DFT results

r²SCAN gives CoIr3 [I4/mmm] a 3d orbital population per Co atom (occupied states) of 7.6, an occupied Co 3d band centre relative to E_F of -2.86 eV, a 5d orbital population per Ir atom (occupied states) of 7.9 and an occupied Ir 5d band centre relative to E_F of -3.72 eV.
r²SCAN predicts that ZrNb6Sn6 [P6/mmm] has an interband ε_2 at 0.5 eV of 48, an interband ε_2 at 0.75 eV of 50, an interband ε_2 at 1 eV of 37, an interband ε_2 at 1.25 eV of 30, an interband ε_2 at 1.5 eV of 29 and an interband ε_2 at 2 eV of 21.